SrAl2Cl8 (space group P2/c) | r2SCAN+rVV10 | bulk modulus 15 GPa
Pd8Ge2Te (space group C2/m) | r²SCAN | bulk modulus 141 GPa
Y₆TeO₁₂ (space group R-3, rhombohedral) | r²SCAN | in-plane (ab) hole effective mass 3.3 mₑ | hole mass parallel to the c-axis 12 mₑ
beta-Ta₂N (10-10) surface | r2SCAN+rVV10 | E_surf 3.4 J/m2
AgGaTe₂ (space group I-42d, tetragonal), under biaxial strain of +0.5% in the (001) plane | HSE | theoretical band gap Eg 1.2 eV; vs observed: unstrained AgGaTe2 (chalcopyrite, I-42d): band gap = 1.32 eV (300 K)
ordered Sr₀.₅Ca₀.₅O (space group P4/mmm, tetragonal), free holes | HSE06 with spin–orbit coupling | peak relaxation-time-normalized power factor at 300 K 41 ×10¹⁰ W/(m K² s) | peak relaxation-time-normalized power factor at 600 K 100 ×10¹⁰ W/(m K² s) | peak relaxation-time-normalized power factor at 900 K 140 ×10¹⁰ W/(m K² s)
NH4AgWS4 (space group I-4) | r2SCAN+rVV10 | unsigned quadrupole coupling constant (QCC) of N 0.0061 MHz | frequency of the uppermost N NQR line 0.0046 MHz | EFG Vzz (H) 3.05 ×10²¹ V/m² | ηQ(H) 0.01 | unsigned quadrupole coupling constant (QCC) of H 0.211 MHz | frequency of the uppermost H NQR line 0.159 MHz
CdOH (space group C2/m, monoclinic) | r2SCAN+rVV10 | ΔHf -0.9 eV atom⁻¹
alpha-NbO₂, under biaxial strain of +0.5% in the (001) plane | HSE | a-axis lattice constant 13.78 Å | c-axis lattice parameter 5.914 Å | calculated density 5.911 g/cm^3 | mean nearest-neighbour (NN) spacing 1.951 Å | minimum distance from Nb to its nearest neighbors 1.918 Å | maximum first-shell bond length around niobium 2.164 Å; vs observed: unstrained NbO2 (I41/a): density = 5.9 g/cm³ (single crystal, 293 K); unstrained NbO2 (tetragonal, I41/a): a = 13.71, c = 5.985 Å (superstructure cell of rutile type)
TlPrMo₂O₈ (112) surface (space group P4/nnc, tetragonal), top layer O, then O and O, from the bulk band edges | HSE (remark: 4f levels left out) | E_vac − E_VBM 7.7 eV
Sr₅MgSe₆ (space group C2/m, monoclinic) | MVS | harmonic mean of the directional hole effective masses 0.495 mₑ
CdGaON (space group Pca2₁, orthorhombic) | r²SCAN | bulk modulus 148 GPa